Computed values

* Rb2K3O3 [Cm]: r2SCAN+rVV10 magnetic moment 0.12 μB per atom
* ScIr3B [Pm-3m]: r2SCAN meta-GGA magnetic moment 0.00 μB per atom
* CeGaBr [P-3m1]: r2SCAN+rVV10 magnetic moment 0.00 μB per atom
* NaMn6N9 [P-62m]: r2SCAN meta-GGA magnetic moment 0.00 μB per atom